Simulation summary

Hg2SiTe4 (space group I41/a, #88) by DFT (PBE) → unit cell volume (Z = 4) 2440 Å³
Cs2ZrBi2 (space group Ibam, #72) by DFT (PBE) → volume of the conventional unit cell 1021 Å³, number of formula units Z 4, volume per atom 51.03 Å³
NiSn2O5 (space group Cmcm, #63) by PBE+U → volume of the conventional unit cell (Z = 4) 429.1 Å³
PtPdGeSi (space group P21, #4) by DFT (PBE) → unit cell volume (Z = 2) 134.2 Å³, volume per atom 16.77 Å³